{"compound": "GaRhF6(01-12) slab", "space_group": "R-3", "system": "F-terminated, with 2 F beneath", "method": "r²SCAN", "γ_surf [J m-2]": 0.81}
{"compound": "La3Pt2NiIn3(10-10) slab", "space_group": "P-62m", "system": "t_film = 6.6 Å", "method": "HISS", "remark": "doubtful: it includes the strain energy of another functional's geometry", "γ_surf [J m-2]": 1.18}
{"compound": "AmOCl(100) slab", "space_group": "P4/nmm", "system": "t_film = 9.9 Å", "method": "HSEsol", "remark": "doubtful: it includes the strain energy of another functional's geometry", "γ_surf [J m-2]": 0.83}
{"compound": "Y5Au4Al(110) slab", "space_group": "P4/mmm", "system": "t_film = 7.5 Å", "method": "r2SCAN+SOC", "γ_surf [J m-2]": 1.11}
{"compound": "ZnIn(11-22) slab", "space_group": "P63/mmc", "method": "r2SCAN+rVV10", "γ_surf [J m-2]": 0.81}
{"compound": "La4Sb3O4(101) slab", "space_group": "Amm2", "method": "r2SCAN+rVV10", "γ_surf [J m-2]": 0.77}
{"compound": "CsZr3F13(20-25) slab", "space_group": "R-3m", "method": "r2SCAN+rVV10", "γ_surf [J m-2]": 0.42}
{"compound": "In3SnBi", "space_group": "C2/m", "system": "(110) surface, 8.3 Å film", "method": "r²SCAN", "remark": "doubtful: it includes the strain energy of another functional's geometry", "γ_surf [J m-2]": 0.29}
{"compound": "Pt2Al3Si(201) slab", "space_group": "P4/nmm", "method": "r²SCAN", "γ_surf [J m-2]": 1.41}
{"compound": "PdIn3Sn4(114) slab", "space_group": "I4/mmm", "method": "r2SCAN+rVV10", "remark": "perhaps lowered by a distortion", "γ_surf [J m-2]": 0.21}
{"compound": "A15 Nb3Pt(100) slab", "space_group": "Pm-3n", "method": "r²SCAN", "γ_surf [J m-2]": 2.51}
{"compound": "GaAlP2", "space_group": "P-4m2", "system": "(210) surface", "method": "r²SCAN", "γ_surf [J m-2]": 1.23}
{"compound": "ScZnIn", "space_group": "F-43m", "system": "(100) surface", "method": "r²SCAN", "γ_surf [J m-2]": 1.43}
{"compound": "Chevrel-phase TlMo6S8(11-20) slab", "system": "S-terminated, with MoS beneath", "method": "r²SCAN", "γ_surf [J m-2]": 0.46}
{"compound": "orthorhombic Cr2B(001) slab", "method": "r²SCAN", "γ_surf [J m-2]": 3.48}
{"compound": "Ba4Sr8Ca(0001) slab", "space_group": "R-3m", "system": "Ba-terminated, with Sr, Sr, Sr, Ba and Sr beneath", "method": "r²SCAN", "γ_surf [J m-2]": 0.43}
{"compound": "Cu4SiS5", "space_group": "I-4", "system": "(110) surface", "method": "r²SCAN", "γ_surf [J m-2]": 0.58}
{"compound": "DySe2(112) slab", "space_group": "P4/nmm", "method": "r2SCAN+rVV10", "remark": "perhaps lowered by a distortion", "γ_surf [J m-2]": 0.75}
{"compound": "Al4SiO8(20-1) slab", "space_group": "C2/m", "method": "r²SCAN", "γ_surf [J m-2]": 1.19}
{"compound": "YIrSi(110) slab", "space_group": "P213", "method": "r²SCAN", "γ_surf [J m-2]": 1.72}
{"compound": "Au2NiAl(111) slab", "space_group": "P4mm", "system": "spin polarization neglected", "method": "r²SCAN", "γ_surf [J m-2]": 1.20}
{"compound": "CoAlO3(0001) slab", "space_group": "R3c", "system": "spin polarization neglected", "method": "r²SCAN", "remark": "may be polar", "γ_surf [J m-2]": 2.15}
{"compound": "MoRuGe(331) slab", "space_group": "F-43m", "method": "r2SCAN+rVV10", "γ_surf [J m-2]": 2.62}
{"compound": "Ta2WB2(211) slab", "space_group": "P4/mbm", "method": "r²SCAN", "γ_surf [J m-2]": 3.59}
{"compound": "Tc3FeAl4(102) slab", "space_group": "Pmma", "method": "r²SCAN", "γ_surf [J m-2]": 1.95}
{"compound": "TlMoReO7(130) slab", "space_group": "Cmc21", "method": "r2SCAN+U+rVV10", "remark": "perhaps lowered by a distortion", "γ_surf [J m-2]": 0.44}
{"compound": "In3Al2N4As(11-20) slab", "space_group": "R3m", "system": "t_film = 7.0 Å", "method": "HSEsol", "remark": "doubtful: it includes the strain energy of another functional's geometry", "γ_surf [J m-2]": 1.00}
{"compound": "Ca2Pd3(001) slab", "space_group": "Immm", "method": "r²SCAN", "γ_surf [J m-2]": 0.92}
{"compound": "K2Se2O7(100) slab", "space_group": "C2/c", "method": "r²SCAN", "γ_surf [J m-2]": 0.16}
{"compound": "PbInGe4N7(10-11) slab", "space_group": "P31c", "method": "r²SCAN", "remark": "perhaps lowered by a distortion", "γ_surf [J m-2]": 1.54}
{"compound": "Ta6Mo(201) slab", "space_group": "C2/m", "method": "r²SCAN", "γ_surf [J m-2]": 2.80}
{"compound": "ErNbRuOs(110) slab", "space_group": "F-43m", "method": "r²SCAN", "γ_surf [J m-2]": 2.12}